Simulation summary

Compound & Space group & Functional & Heat of formation [eV/atom] \\
\hline
TiSnTe & P4/nmm & OFR2 & -0.5 \\